Within MACE-MPA-0 (machine-learned potential), CrFeCoRu (space group Pmm2) (2 + 2 superlattice) is found to have a compression modulus of 188 GPa.

Ti3AlC(100) grown on Ta4N5(001) was studied in r2SCAN+rVV10, where its work of separation equals 4.60 J/m², its shortest interatomic distance across the interface equals 2.02 angstrom and its junction contact potential equals 1.54 eV.

Cu5Ni (space group P-6m2, hexagonal) was studied in PBEsol+SOC, where its DOS within ~0.2 eV of EF equals 0.474 states/eV per atom.

AuFe4Pd5 (space group P4/mmm, tetragonal) was studied in DFT (r2SCAN), where its net magnetic moment μ equals 1.43 Bohr magnetons per atom.